DFT results

Sn3Ge2Si3 (Cm) by HSE06 hybrid DFT → conventional cell volume 415.7 Å³, number of formula units Z 2, volume per atom 25.98 Å³
Mg2TaN3 (Cmc21) by GGA-PBEsol → unit cell volume (24 atoms) 314.8 Å³
NaHgBi (P63mc) by r2SCAN meta-GGA → unit-cell volume (6 atoms) 169.1 Å³, volume per atom 28.19 Å³
AgBiS2 (Amm2) by GGA-PBEsol → unit cell volume (8 atoms) 175.6 Å³
ordered Mg0.5Zn0.5BeSe0.5S1.5 (Cm) by GGA-PBEsol → unit cell volume 288.3 Å³, number of atoms in the cell 16
Au2HgGeS2Te2 (C2) by optPBE-vdW → unit-cell volume (Z = 2) 473.5 Å³, volume per atom 29.59 Å³
TaMoTe4 (P2/m) by rVV10 → conventional cell volume (Z = 1) 164.7 Å³
Na2BaNpCl8 (P2/m) by r2SCAN+U → unit cell volume (Z = 1) 373.3 Å³